First-principles data

crystal; symmetry; system; method; remark; result
Ba3Pb(SO4)4; No. 6; -; r2SCAN; -; "bulk-to-shear modulus ratio 2.84; longitudinal elastic wave velocity (vl) 4.21 km s⁻¹; speed of sound (transverse waves) 2.06 km s⁻¹; average elastic wave velocity vm 2.32 km s⁻¹; Debye temperature 285 K; glass limit of κ_lat 0.79 W/mK"
ScO2; No. 12; -; HSE06; -; theoretical Eg (direct) 5.53 eV
GdLuO3; R3c; -; HSE06; -; theoretical band gap 5.8 eV
InSbO3; No. 160; -; r2SCAN+rVV10; doubtful; hole conductivity effective mass (directional harmonic mean) 1.872 m0
Sr2FeO2F2; No. 139; -; PBEsol+DMFT; -; "maximum PM-phase persistent d-shell moment 3.796 μ_B; largest unscreened (instantaneous) d-shell local moment 3.827 μ_B"
ordered In0.125Ga0.875N; No. 8; free holes; HSE06 + SOC; -; "highest power factor normalised by the relaxation time at 300 K 13 ×10¹⁰ W/(m K² s); highest power factor normalised by the relaxation time at 600 K 38 ×10¹⁰ W/(m K² s); highest power factor normalised by the relaxation time at 900 K 62 ×10¹⁰ W/(m K² s)"
TaVRuAl; No. 216; -; r2SCAN; -; "absolute value of the spin moment μS at the V site (SOC included) 2.24 μ_B; absolute value of the spin moment μS at the Ru site (SOC included) 0.25 μ_B; total spin magnetization with SOC 2.98 μB per formula unit"
RhRu2O6; No. 65; -; r2SCAN; -; "maximum local moment m_max 0.73 μ_B; μ_0M_s 0.03 T; abs((N_↑ − N_↓)/(N_↑ + N_↓)) at EF 7 %; ferromagnetic stabilization energy relative to the lowest competing magnetic order -21 meV per magnetic atom"
La2Sc3P4As; No. 44; -; r2SCAN; -; lowest zone-center optical phonon frequency (negative if imaginary) 59.11 1/cm
Ti5Ge; No. 65; -; r2SCAN; -; atomic volume 16 Å^3/atom
MnTcO3(0001) surface; No. 161; -; r2SCAN+U; may be polar; surface energy 1.6 J/m²
Y3Tl3ZrTe8; No. 166; -; PBEsol; -; "c44 25.26 GPa; polycrystalline Poisson's ratio ν (Hill average) 0.230; longitudinal wave velocity of the polycrystalline aggregate 2.981 km s⁻¹; polycrystalline shear wave velocity 1.766 km s⁻¹; ΘD (elastic) 179.8 K"